DFT results

HSE06 hybrid DFT gives BaMnPF [P4/nmm] a HSE06 birefringence at 193 nm of 0.020 and a n(193 nm, HSE06) of 1.69.